r²SCAN+U gives CoCrGeO6 (P42nm) a Co 3d projected DOS at the Fermi level (states/eV per Co atom) of 0.17, a Cr 3d projected DOS at the Fermi level (states/eV per Cr atom) of 0.12, a Ge 4s projected DOS at the Fermi level (states/eV per Ge atom) of 0.001, a Ge 4p projected DOS at the Fermi level (states/eV per Ge atom) of 0.003 and an O 2p projected DOS at the Fermi level (states/eV per O atom) of 0.080. r²SCAN+rVV10 predicts that Li₃Cr₂PaTe₆ (C2/m, #12) has a Cr 3d projected DOS at the Fermi level (states/eV per Cr atom) of 0.53, a Pa 6d projected DOS at the Fermi level (states/eV per Pa atom) of 0.085, a Pa 5f projected DOS at the Fermi level (states/eV per Pa atom) of 1.34, a Te 5s projected DOS at the Fermi level (states/eV per Te atom) of 0.010 and a Te 5p projected DOS at the Fermi level (states/eV per Te atom) of 0.14. r²SCAN predicts that ScPt4Al3 (R-3m) has a Sc 3d projected DOS at the Fermi level (states/eV per Sc atom) of 0.55, a Pt 5d projected DOS at the Fermi level (states/eV per Pt atom) of 0.13 and an Al 3p projected DOS at the Fermi level (states/eV per Al atom) of 0.17. r²SCAN gives V₃CP (Cmcm, #63) a V 3d projected DOS at the Fermi level (states/eV per V atom) of 1.05, a C 2p projected DOS at the Fermi level (states/eV per C atom) of 0.090 and a P 3p projected DOS at the Fermi level (states/eV per P atom) of 0.075. r²SCAN gives Ce₂Pt₈P (Amm2, #38) a Ce 5d projected DOS at the Fermi level (states/eV per Ce atom) of 0.26, a Ce 4f projected DOS at the Fermi level (states/eV per Ce atom) of 1.82, a Pt 5d projected DOS at the Fermi level (states/eV per Pt atom) of 0.29 and a P 3p projected DOS at the Fermi level (states/eV per P atom) of 0.20. r²SCAN gives Ca₂CuAu₃ (Fmmm, #69) a Ca 3d projected DOS at the Fermi level (states/eV per Ca atom) of 0.24, a Cu 3d projected DOS at the Fermi level (states/eV per Cu atom) of 0.060 and an Au 5d projected DOS at the Fermi level (states/eV per Au atom) of 0.040. r²SCAN predicts that SrNiGe2Si (I4mm) has a Sr 4d projected DOS at the Fermi level (states/eV per Sr atom) of 0.16, a Ni 3d projected DOS at the Fermi level (states/eV per Ni atom) of 0.39, a Ge 4s projected DOS at the Fermi level (states/eV per Ge atom) of 0.052, a Ge 4p projected DOS at the Fermi level (states/eV per Ge atom) of 0.28 and a Si 3p projected DOS at the Fermi level (states/eV per Si atom) of 0.32. r²SCAN predicts that CaLa14Sc (P4/mmm) has a Ca 3d projected DOS at the Fermi level (states/eV per Ca atom) of 0.36, a La 5d projected DOS at the Fermi level (states/eV per La atom) of 0.96, a La 4f projected DOS at the Fermi level (states/eV per La atom) of 0.11 and a Sc 3d projected DOS at the Fermi level (states/eV per Sc atom) of 1.35. r²SCAN predicts that CaCo₂AsN (Cmcm, #63) has a Ca 3d projected DOS at the Fermi level (states/eV per Ca atom) of 0.20, a Co 3d projected DOS at the Fermi level (states/eV per Co atom) of 0.99, an As 4s projected DOS at the Fermi level (states/eV per As atom) of 0.028, an As 4p projected DOS at the Fermi level (states/eV per As atom) of 0.19 and a N 2p projected DOS at the Fermi level (states/eV per N atom) of 0.51. r²SCAN gives BaSr₂PtO₆ (P2₁/c, #14) a Ba 5d projected DOS at the Fermi level (states/eV per Ba atom) of 0.096, a Sr 4d projected DOS at the Fermi level (states/eV per Sr atom) of 0.084, a Pt 5d projected DOS at the Fermi level (states/eV per Pt atom) of 1.60 and an O 2p projected DOS at the Fermi level (states/eV per O atom) of 0.43. r²SCAN predicts that V₅GaSi₂ (I4/mcm, #140) has a V 3d projected DOS at the Fermi level (states/eV per V atom) of 0.58, a Ga 4s projected DOS at the Fermi level (states/eV per Ga atom) of 0.004, a Ga 4p projected DOS at the Fermi level (states/eV per Ga atom) of 0.040 and a Si 3p projected DOS at the Fermi level (states/eV per Si atom) of 0.052. r²SCAN gives Y₇Au₂S₂ (Imm2, #44) an Y 4d projected DOS at the Fermi level (states/eV per Y atom) of 0.67, an Au 5d projected DOS at the Fermi level (states/eV per Au atom) of 0.057 and a S 3p projected DOS at the Fermi level (states/eV per S atom) of 0.038. r²SCAN gives Pd₃AgGa₂ (P4/mmm, #123) a Pd 4d projected DOS at the Fermi level (states/eV per Pd atom) of 0.23, an Ag 4d projected DOS at the Fermi level (states/eV per Ag atom) of 0.047, a Ga 4s projected DOS at the Fermi level (states/eV per Ga atom) of 0.067 and a Ga 4p projected DOS at the Fermi level (states/eV per Ga atom) of 0.31. r²SCAN gives Ce3Pb4Sn3 (Cmmm) a Ce 5d projected DOS at the Fermi level (states/eV per Ce atom) of 0.42, a Ce 4f projected DOS at the Fermi level (states/eV per Ce atom) of 0.61, a Pb 6s projected DOS at the Fermi level (states/eV per Pb atom) of 0.037, a Pb 6p projected DOS at the Fermi level (states/eV per Pb atom) of 0.43, a Sn 5s projected DOS at the Fermi level (states/eV per Sn atom) of 0.056 and a Sn 5p projected DOS at the Fermi level (states/eV per Sn atom) of 0.26. r²SCAN gives SrCu3Ge2 (C2/m) a Sr 4d projected DOS at the Fermi level (states/eV per Sr atom) of 0.42, a Cu 3d projected DOS at the Fermi level (states/eV per Cu atom) of 0.15, a Ge 4s projected DOS at the Fermi level (states/eV per Ge atom) of 0.031 and a Ge 4p projected DOS at the Fermi level (states/eV per Ge atom) of 0.60. r²SCAN gives BaCoIn₆ (P4/mmm, #123) a Ba 5d projected DOS at the Fermi level (states/eV per Ba atom) of 0.31, a Co 3d projected DOS at the Fermi level (states/eV per Co atom) of 0.30, an In 5s projected DOS at the Fermi level (states/eV per In atom) of 0.039 and an In 5p projected DOS at the Fermi level (states/eV per In atom) of 0.21. r²SCAN predicts that Ta₆Nb₅W (Immm, #71) has a Ta 5d projected DOS at the Fermi level (states/eV per Ta atom) of 0.99, a Nb 4d projected DOS at the Fermi level (states/eV per Nb atom) of 1.17 and a W 5d projected DOS at the Fermi level (states/eV per W atom) of 0.78. r²SCAN gives Ca₃Rh₂Ge₇ (Cmmm, #65) a Ca 3d projected DOS at the Fermi level (states/eV per Ca atom) of 0.24, a Rh 4d projected DOS at the Fermi level (states/eV per Rh atom) of 0.52, a Ge 4s projected DOS at the Fermi level (states/eV per Ge atom) of 0.063 and a Ge 4p projected DOS at the Fermi level (states/eV per Ge atom) of 0.35. r²SCAN predicts that Y₅Zn₂Bi (I4/mcm, #140) has an Y 4d projected DOS at the Fermi level (states/eV per Y atom) of 0.84, a Zn 3d projected DOS at the Fermi level (states/eV per Zn atom) of 0.021, a Bi 6s projected DOS at the Fermi level (states/eV per Bi atom) of 0.005 and a Bi 6p projected DOS at the Fermi level (states/eV per Bi atom) of 0.053. r²SCAN gives Mg₅Pt₃ (I4/mcm, #140) a Pt 5d projected DOS at the Fermi level (states/eV per Pt atom) of 0.15. r²SCAN gives Pd₅Zn₂In (I4/mmm, #139) a Pd 4d projected DOS at the Fermi level (states/eV per Pd atom) of 0.20, a Zn 3d projected DOS at the Fermi level (states/eV per Zn atom) of 0.009, an In 5s projected DOS at the Fermi level (states/eV per In atom) of 0.056 and an In 5p projected DOS at the Fermi level (states/eV per In atom) of 0.39. r²SCAN predicts that MnNiCuZn (F-43m) has a Mn 3d projected DOS at the Fermi level (states/eV per Mn atom) of 0.42, a Ni 3d projected DOS at the Fermi level (states/eV per Ni atom) of 0.62, a Cu 3d projected DOS at the Fermi level (states/eV per Cu atom) of 0.12 and a Zn 3d projected DOS at the Fermi level (states/eV per Zn atom) of 0.010. r²SCAN predicts that Ca₆Rh₂N (P2₁/c, #14) has a Ca 3d projected DOS at the Fermi level (states/eV per Ca atom) of 0.25, a Rh 4d projected DOS at the Fermi level (states/eV per Rh atom) of 0.18 and a N 2p projected DOS at the Fermi level (states/eV per N atom) of 0.23. r²SCAN gives Ag₃BS₄ (Pmn2₁, #31) an Ag 4d projected DOS at the Fermi level (states/eV per Ag atom) of 0.43, a B 2p projected DOS at the Fermi level (states/eV per B atom) of 0.034 and a S 3p projected DOS at the Fermi level (states/eV per S atom) of 1.00. r²SCAN gives Mg₃PdPt₂Ga₃ (P6̄2m, #189) a Pd 4d projected DOS at the Fermi level (states/eV per Pd atom) of 0.13, a Pt 5d projected DOS at the Fermi level (states/eV per Pt atom) of 0.21, a Ga 4s projected DOS at the Fermi level (states/eV per Ga atom) of 0.080 and a Ga 4p projected DOS at the Fermi level (states/eV per Ga atom) of 0.46. r²SCAN predicts that La₃Tl₅ (Cmcm, #63) has a La 5d projected DOS at the Fermi level (states/eV per La atom) of 0.84, a La 4f projected DOS at the Fermi level (states/eV per La atom) of 0.088, a Tl 6s projected DOS at the Fermi level (states/eV per Tl atom) of 0.027 and a Tl 6p projected DOS at the Fermi level (states/eV per Tl atom) of 0.34. r²SCAN predicts that AgTiS2 (R-3m) has an Ag 4d projected DOS at the Fermi level (states/eV per Ag atom) of 0.023, a Ti 3d projected DOS at the Fermi level (states/eV per Ti atom) of 1.19 and a S 3p projected DOS at the Fermi level (states/eV per S atom) of 0.099. r²SCAN predicts that Ba₃In₉Bi₂ (Immm, #71) has a Ba 5d projected DOS at the Fermi level (states/eV per Ba atom) of 0.37, an In 5s projected DOS at the Fermi level (states/eV per In atom) of 0.081, an In 5p projected DOS at the Fermi level (states/eV per In atom) of 0.33, a Bi 6s projected DOS at the Fermi level (states/eV per Bi atom) of 0.060 and a Bi 6p projected DOS at the Fermi level (states/eV per Bi atom) of 0.46. r²SCAN gives PdCu₃Zn₄ (P4/mmm, #123) a Pd 4d projected DOS at the Fermi level (states/eV per Pd atom) of 0.19, a Cu 3d projected DOS at the Fermi level (states/eV per Cu atom) of 0.075 and a Zn 3d projected DOS at the Fermi level (states/eV per Zn atom) of 0.008. r²SCAN predicts that La₂Ag₄InSn₃ (P4̄m2, #115) has a La 5d projected DOS at the Fermi level (states/eV per La atom) of 0.61, a La 4f projected DOS at the Fermi level (states/eV per La atom) of 0.11, an Ag 4d projected DOS at the Fermi level (states/eV per Ag atom) of 0.066, an In 5s projected DOS at the Fermi level (states/eV per In atom) of 0.070, an In 5p projected DOS at the Fermi level (states/eV per In atom) of 0.33 and a Sn 5s projected DOS at the Fermi level (states/eV per Sn atom) of 0.028. r²SCAN predicts that MnNi6Cu5 (P2/m) has a Mn 3d projected DOS at the Fermi level (states/eV per Mn atom) of 0.29, a Ni 3d projected DOS at the Fermi level (states/eV per Ni atom) of 1.04 and a Cu 3d projected DOS at the Fermi level (states/eV per Cu atom) of 0.25. r²SCAN gives NbV6Mo3 (P21/m) a Nb 4d projected DOS at the Fermi level (states/eV per Nb atom) of 0.76, a V 3d projected DOS at the Fermi level (states/eV per V atom) of 1.02 and a Mo 4d projected DOS at the Fermi level (states/eV per Mo atom) of 0.49.